{"compound": "YV6Sn6", "space_group": "P6/mmm", "method": "r2SCAN+rVV10", "cell volume [Å³]": 237.1, "number of formula units Z": 1}
{"compound": "Ba2Sr", "space_group": "P-3m1, No. 164", "method": "r2SCAN", "cell volume (Z = 1) [Å³]": 188.7}
{"compound": "La4Sb3S", "space_group": "P2/c, No. 13", "method": "r2SCAN", "cell volume (Z = 2) [Å³]": 524.8, "volume per atom [Å³]": 32.80}
{"compound": "Si4Ge5C", "space_group": "R3m", "method": "PBEsol", "cell volume (hexagonal axes) [Å³]": 583.9, "number of formula units Z": 3}
{"compound": "Y2Rh5Zn5", "space_group": "Pmmm, No. 47", "method": "r2SCAN", "cell volume [Å³]": 197.6, "number of formula units Z": 1}
{"compound": "Pd3Si", "space_group": "Pnma", "method": "revTPSS", "cell volume [Å³]": 226.7, "number of atoms in the cell": 16, "volume per atom [Å³]": 14.17}
{"compound": "ordered InP0.25As0.5Sb0.25", "space_group": "Amm2, No. 38", "method": "PBE", "cell volume (32 atoms) [Å³]": 974.4}
{"compound": "Cd2Ge2PAs3", "space_group": "C2, No. 5", "method": "LDA", "cell volume [Å³]": 380.8, "number of formula units Z": 2}
{"compound": "TlScMo2O8", "space_group": "P-3m1, No. 164", "method": "r2SCANh", "cell volume (12 atoms) [Å³]": 216.7}
{"compound": "Sr2CuSi", "space_group": "R3m", "method": "PBEsol", "cell volume (hexagonal axes, 12 atoms) [Å³]": 364.0}
{"compound": "TaFeIr6", "space_group": "Pmma, No. 51", "method": "r2SCAN", "remark": "not the ground state", "cell volume (16 atoms) [Å³]": 230.9}
{"compound": "Al3AsSeS2", "space_group": "Pm", "method": "r2SCAN", "cell volume (Z = 1) [Å³]": 159.8, "volume per atom [Å³]": 22.83}
{"compound": "Ni2Bi", "space_group": "Cmcm, No. 63", "method": "r2SCAN+rVV10", "cell volume (Z = 4) [Å³]": 212.5, "volume per atom [Å³]": 17.71}
{"compound": "Sr2CdO3", "space_group": "P-3m1, No. 164", "method": "r2SCAN", "cell volume [Å³]": 93.51, "number of formula units Z": 1}
{"compound": "LaIrCu", "space_group": "Pnma, No. 62", "method": "r2SCAN", "cell volume (12 atoms) [Å³]": 237.2, "volume per atom [Å³]": 19.77}
{"compound": "Zr2HfCN2", "space_group": "P3m1, No. 156", "method": "r2SCAN", "cell volume (6 atoms) [Å³]": 73.30}
{"compound": "Nb2Fe3Co", "space_group": "R-3m, No. 166", "method": "r2SCAN", "cell volume (hexagonal axes, 18 atoms) [Å³]": 245.2, "volume per atom [Å³]": 13.62}
{"compound": "ordered SnS0.8Se1.2", "space_group": "P3m1, No. 156", "method": "rev-vdW-DF2", "cell volume (15 atoms) [Å³]": 374.3}
{"compound": "Zn2HgSbI3", "space_group": "Pm, No. 6", "method": "HSE06", "cell volume (Z = 1) [Å³]": 272.5}
{"compound": "VZnAl4", "space_group": "P6_322, No. 182", "method": "PBE", "cell volume [Å³]": 186.1, "number of formula units Z": 2, "volume per atom [Å³]": 15.51}
{"compound": "Ca4PdO6", "space_group": "R-3c, No. 167", "method": "r2SCAN", "cell volume (hexagonal axes) [Å³]": 832.9, "number of formula units Z": 6}
{"compound": "HgInGaTe4", "space_group": "I-4, No. 82", "method": "r2SCAN", "cell volume [Å³]": 488.1, "number of formula units Z": 2, "volume per atom [Å³]": 34.86}
{"compound": "CuTeSe2", "space_group": "Cm, No. 8", "method": "r2SCAN+rVV10", "cell volume (16 atoms) [Å³]": 402.7}
{"compound": "LaCuZrN2", "space_group": "P2_1/m, No. 11", "method": "r2SCAN", "cell volume (80 atoms) [Å³]": 1137}